Computed values

HSE06 run on WYB4 (Pbam) finished: average volume per atom = 10.5 A^3/atom